Formula	Space group	Functional	Remark	Result
InSbS	C2/m	HSE06 hybrid DFT	-	calculated least direct gap 1.89 eV; calculated band gap with spin-orbit coupling 1.34 eV; calculated least direct gap with spin-orbit coupling 1.72 eV
Tl3Cr2SbSe6	C2/m	HSE06 hybrid DFT	-	calculated least direct gap 0.25 eV
tetragonal F₆Li₂Re	P4₂/mnm	HSE06 hybrid DFT	-	calculated least direct gap 4.03 eV
monoclinic O₄PrTa	P2₁/c	HSE06 hybrid DFT	4f levels left out	calculated least direct gap 5.30 eV; calculated band gap with spin-orbit coupling 5.12 eV; calculated least direct gap with spin-orbit coupling 5.21 eV
La2Bi12O14(TeO3)4TeSe2	Fmm2	HSE06 hybrid DFT	-	calculated least direct gap 1.76 eV
monoclinic C₁₈H₈N₄O₂	C2/m	r2SCAN+rVV10	-	calculated least direct gap 1.73 eV
rhombohedral ordered In₀.₂Ga₀.₈Sb	R3m	HSE06 hybrid DFT	-	calculated least direct gap 0.44 eV; calculated band gap with spin-orbit coupling 0.18 eV
monoclinic Ca₅Co₂N₆	C2/c	HSE06 hybrid DFT	-	calculated least direct gap 1.73 eV
Ho3ScO6	R-3	HSE06 hybrid DFT	4f levels left out	calculated least direct gap 6.09 eV; calculated band gap with spin-orbit coupling 6.07 eV
orthorhombic Cs₂InP	Amm2	HSE06 hybrid DFT	-	calculated least direct gap 0.74 eV; calculated band gap with spin-orbit coupling 0.70 eV
rhombohedral CeCl₆In₂Tl	R3	r2SCAN+U	-	calculated least direct gap 2.15 eV; calculated band gap with spin-orbit coupling 2.06 eV
triclinic CuNpO₈Te₂	P1̄	HSE06 hybrid DFT	-	calculated least direct gap 2.95 eV